Computed values

triclinic PdSeICl [P-1]; r²SCAN+rVV10; cell volume (Z = 2): 214.4 Å³; volume per atom: 26.79 Å³
cubic GaIn3Au4Hf4 [P-43m]; r2SCAN; volume of the unit cell: 259.7 Å³; number of atoms in the cell: 12; volume per atom: 21.64 Å³
trigonal Hf2ScN [P-3m1]; r2SCAN; unit-cell volume (24 atoms): 407.8 Å³
monoclinic Ti2NbTe6 [C2/m]; r²SCAN+rVV10; volume of the unit cell: 503.9 Å³; number of formula units Z: 2
trigonal Sc6K2Se9 [P-31m]; r2SCAN; unit cell volume (Z = 1): 431.3 Å³
orthorhombic SrZrO3 (strontium zirconate) [Imma]; PBE; unit cell volume (Z = 4): 284.2 Å³
monoclinic TcSc8Si7O28 [Cm]; r²SCAN0; unit-cell volume (88 atoms): 1017 Å³
InAl3Sb4 [I-42m]; r2SCAN; unit cell volume: 492.0 Å³; number of formula units Z: 2; volume per atom: 30.75 Å³
orthorhombic Ti2NbHfSi4 [Pmmm]; PET-OMAD-S (machine-learned potential); unit cell volume (Z = 1): 122.4 Å³; volume per atom: 15.30 Å³
In4AlN5 [R3m]; MACE-MPA-0 (machine-learned potential); unit cell volume (hexagonal axes): 449.4 Å³; number of formula units Z: 3
CsCl-type CoSi [Pm-3m]; PBEsol; unit cell volume: 20.86 Å³; number of formula units Z: 1; volume per atom: 10.43 Å³
trigonal Ge5SnS4Se2 [P-3m1]; PET-OMAD-S (machine-learned potential); volume of the unit cell: 246.6 Å³; number of formula units Z: 1
tetragonal LaSr2O3 [I4/mmm]; PBEsol; cell volume V: 199.4 Å³; number of formula units Z: 2
monoclinic Co2Sc6H [P21/c]; r2SCAN; unit cell volume (18 atoms): 322.6 Å³
trigonal V8Nb3Hf [P3m1]; r2SCAN; unit cell volume (12 atoms): 183.6 Å³
cubic Ag2ZnGe [Fm-3m]; PBE; cell volume: 282.1 Å³; number of formula units Z: 4